Calculated properties

Q: What does r2SCAN+U give for Ba₂CoO₄ (No. 164)?
A: The cell volume V is 254.8 Å³ and the number of atoms in the cell is 14.

Task: estimate the r²SCAN result for Ga₄PSb₃ (No. 8).
Answer: conventional cell volume (16 atoms) 424.6 Å³ and volume per atom 26.54 Å³

Q: What does r2SCAN+D3(BJ) give for La₂SnBr₂ (No. 166)?
A: The conventional cell volume (hexagonal axes, 15 atoms) is 538.0 Å³ and the volume per atom is 35.87 Å³.

Q: What does r²SCAN give for Cd₂CrAl₃O₈ (No. 166)?
A: The cell volume (hexagonal axes, Z = 3) is 451.0 Å³.

Task: estimate the r2SCAN0 result for Tm₂ZrO₅ (No. 12).
Answer: volume of the conventional unit cell (32 atoms) 480.0 Å³

Task: estimate the r2SCAN+rVV10 result for ZnS (No. 136).
Answer: unit cell volume (8 atoms) 162.6 Å³

Q: What does OFR2 give for Nb6IrNi (Pm-3)?
A: The unit cell volume (8 atoms) is 131.3 Å³.

Task: estimate the r²SCAN result for CeNF (F-43m).
Answer: conventional cell volume (12 atoms) 169.9 Å³

Q: What does r2SCAN+rVV10 give for GaPSe₄ (No. 20)?
A: The cell volume V is 613.2 Å³ and the number of formula units Z is 4.

Task: estimate the PBE result for NbMn (No. 65).
Answer: conventional cell volume 58.50 Å³, number of atoms in the cell 4 and volume per atom 14.63 Å³

Q: What does r2SCAN+U give for LiNi₂FeO₆ (No. 146)?
A: The cell volume V (hexagonal axes, 30 atoms) is 271.2 Å³ and the volume per atom is 9.040 Å³.

Task: estimate the r²SCAN result for RuPt2Al4 (R-3m).
Answer: volume of the conventional unit cell (hexagonal axes, Z = 3) 316.6 Å³

Q: What does PBEsol give for Li₂PtGa (No. 216)?
A: The conventional cell volume is 214.9 Å³, the number of formula units Z is 4 and the volume per atom is 13.43 Å³.

Task: estimate the r²SCAN result for Zn₃P₂ (No. 224).
Answer: unit cell volume 180.0 Å³, number of formula units Z 2 and volume per atom 18.00 Å³

Task: estimate the r²SCAN result for Dy₃Rh₃Ga₈ (No. 71).
Answer: volume of the unit cell 495.6 Å³ and number of atoms in the cell 28

Task: estimate the r²SCAN result for LaPdPt (No. 74).
Answer: volume of the unit cell 239.4 Å³, number of atoms in the cell 12 and volume per atom 19.95 Å³